Simulation summary

At the r²SCAN+rVV10 level, amorphous As26Se74 (remark: a learned potential made the glass) shows an electronic dielectric constant ε_el of 8.12 and a zero-frequency dielectric constant of 10.7.
According to HSE06 + spin-orbit coupling, electrons in Rh6Sn5B2 (P-62m) has a thermopower at 900 K for a doping level of 1e+18 cm⁻³ of 4 uV/K, a thermopower at 900 K for a doping level of 1e+19 cm⁻³ of 4 uV/K, a thermopower at 900 K for a doping level of 1e+20 cm⁻³ of 4 uV/K and a thermopower at 900 K for a doping level of 1e+21 cm⁻³ of -2 uV/K.
At the r²SCAN+rVV10 level, the sodium lanthanum cerium sulfide Na3LaCe2S6 (C2/m) shows a magnetic moment per atom of 0.17 μB per atom.
At the DFT-r2SCAN level, NiPtGa2 intermetallic (C2/m) shows a formation energy from the elements of -0.45 eV per atom.
According to HSE06 + spin-orbit coupling, the bismuth scandium selenide BiScSe3 (R3m) has an undoped thermopower at room temperature with ∇T along a of -230 uV/K, an undoped thermopower at 900 K with ∇T along a of -63 uV/K, an undoped thermopower at room temperature with ∇T along c of 509 uV/K, an undoped thermopower at 600 K with ∇T along c of 391 uV/K and an undoped thermopower at 900 K with ∇T along c of 355 uV/K.
According to r²SCAN+rVV10, the La3TaO7(001) [Cmcm]/silicon nitride (10-10) [P31c] interface has an interfacial work of separation of 2.53 J/m2 and a shortest film–substrate distance of 1.60 Å.
According to derived from VASP (r²SCAN) and from the RPA on formation and cohesion (on r²SCAN's orbitals), Sc4FeAl3 intermetallic (P4/mmm) has a random-phase approximation energy of formation relative to the DFT value of 0.002 eV per atom.
According to r²SCAN+U, VO(OH) (Pnma) has an effective hole mass parallel to b of 2.4 mₑ, a hole effective mass along [001] of 2.5 mₑ and an a-axis hole effective mass of 7.2 mₑ.
At the DFT (LDA) level, the magnesium selenide MgSe (R3m) shows a mean high-frequency relative permittivity of 4.766, a mean long-wavelength refractive index of 2.183 and an optical anisotropy Δn (n_e − n_o) of 0.018. In the lab, MgSe (phase not stated) shows a refractive index of 2.44 (at 589 nm). In the lab, MgSe (rock-salt, Fm-3m) shows an electronic permittivity of 5.95.
According to DFT-r2SCAN, the scandium nickel telluride Sc4NiTe (Pnma) has a computed fundamental gap including spin–orbit effects of 0.00 eV.
According to DFT-r2SCAN, ScPd2 intermetallic (Pnma) has a ⟨ε_2^inter⟩ (800–2500 nm) of 28.
According to r²SCAN+U+rVV10, C2H10CrN2O4 (P212121) has a hole effective mass along [001] of 23 mₑ and an a-axis hole effective mass of 28 mₑ.
At the r²SCAN+U level, the magnesium zinc vanadium oxide MgZnV2O6 (Cm) shows an energy above the convex hull of 59 meV atom⁻¹ and a ρ_calc of 3.64 g/cm³.
According to DFT-PBEsol, BaZn2GeGa (I4mm) has a C33 of 90.49 GPa, a C44 of 52.76 GPa, a Drude plasma energy ħω_p averaged over directions of 4.611 eV, an in-plane Drude plasma frequency of 4.810 eV, a c-axis Drude plasma frequency of 4.186 eV and a ρ_0λ along c of 18.48 10⁻¹⁶ Ω m².
According to DFT-r2SCAN, Sc5Ni3 (P63/mcm) has a V_zz(Ni) of -1.53 ×10²¹ V/m², an EFG asymmetry parameter η at the Ni site of 0.95, a magnitude of e²qQ/h at the Ni site of 6.00 MHz and a highest NQR transition frequency for Ni of 3.42 MHz.
At the TM level, N substituting for O (site 1 of 4) in TiI2O7 (Cmc21) (1 in 28) shows a total magnetization of the cell of 1.008 μ_B and a highest spin moment of any atom of 0.500 μ_B.
At the r²SCAN+rVV10 level, the platinum telluride Pt3Te2 (R32) shows a formation energy from the elements of -0.24 eV per atom.
At the r²SCAN+D3(BJ)-ATM level, the (001) surface of CsClF2 (Pnnm) (9.7 Å film) shows a surface IP of 6.78 eV.
At the DFT-r2SCAN level, Ca2MgSn5 (Pbam) shows an average net Bader charge per Ca atom of 1.31 e, an average net Bader charge per Mg atom of 1.36 e and an average net Bader charge per Sn atom of -0.80 e.
At the DFT-r2SCAN level, Ba2MgTe3O12 (R-3m) shows an energy above the convex hull of 55 meV atom⁻¹, a crystal binding energy relative to isolated atoms of 4.43 eV per atom, a ρ_calc of 5.53 g/cm³ and an energy of formation including the spin-orbit interaction of -1.824 eV per atom.
According to r²SCAN+rVV10 with HSE06 band edges, the point defect Cl_i in actinium chloride AcCl3 (P63/m) (remark: further charges may be stable) has a zero-phonon energy for electron capture at a centre of charge 0 of 3.20 eV, a mean phonon energy ħω for electron capture at q = 0 of 23 meV and a luminescence peak if a centre of charge 0 captures an electron radiatively of 2.10 eV.
At the r²SCAN+rVV10 level, PdSe2O5 (C2/c) (absolute temperature 300 K) shows a lattice thermal conductivity along the a axis of 2.9 W/m-K, a lattice contribution to the b-axis thermal conductivity of 3.5 W/m-K and a κ_L,c of 4.9 W/m-K.
At the r²SCAN + spin-orbit coupling level, Hg2GeSiP4 (I-4) (remark: The undoped crystal's own electrons and holes change the coefficient by 10 μV/K or more up to 10¹⁸ per cm³ at 900 K, and the second set's often at heavier doping and lower temperature too. Those values hang on the gap, and on giving electrons and holes the same relaxation time. r2SCAN usually makes a gap too narrow. HSE06 gives these bands a gap of 1.43 eV) shows a Seebeck coefficient α at 600 K without doping of -437 uV/K and a Seebeck coefficient α at 900 K without doping of -303 uV/K.
At the PBEsol+D3(BJ) level, Al3GaS4F4 (P3m1) shows an average electron effective mass of 0.35 mₑ.
At the r²SCAN with HSE06 band edges level, the point defect V_Er in erbium hafnium sulfide Er2HfS5 (Pnma) (at the chemical potential limit most favorable to the defect) shows a defect formation enthalpy with the Fermi energy at midgap of 1.15 eV.
At the DFT-r2SCAN level, a pentatitanium trisilicide contact to silicon(111), with Ba segregation shows an interfacial energy σ of 1.09 J/m2.
At the DFT-r2SCAN level, monoclinic Na3ScF6 shows a computed band gap of 7.95 eV.
According to r²SCAN+rVV10 with HSE06 band edges, the point defect W_Mo in tungsten molybdenum selenide W7MoSe16 (P-6m2) (at the chemical potential limit most favorable to the defect) has a defect formation enthalpy with the Fermi energy at midgap of 0.02 eV.
At the DFT-PBEsol level, Ru2RhNiAl4 intermetallic (Pmm2) (-2% uniaxial deformation along [100]) shows a strain energy of 4.513 meV atom⁻¹ and a uniaxial stress (tension positive) of -5.609 GPa.
According to DFT-r2SCAN, ScWFe intermetallic (Imma) has a d(log moment)/d(log volume) of 2.07 and a bulk modulus (K) of 139 GPa.
According to DFT-r2SCAN, the yttrium palladium germanide YPd4Ge2 (P42/mnm) has an Y 4d partial density of states at the Fermi level per eV per Y atom of 0.63, a Pd 4d partial density of states at the Fermi level per eV per Pd atom of 0.30, a Ge 4s partial density of states at the Fermi level per eV per Ge atom of 0.034 and a Ge 4p partial density of states at the Fermi level per eV per Ge atom of 0.50.
At the DFT-r2SCAN level, BaEuAg2Te2F2 (P4mm) shows a magnitude of the spin contribution to the europium magnetic moment in the presence of SOC of 6.76 μ_B and a net spin moment with SOC of 6.98 μB per formula unit.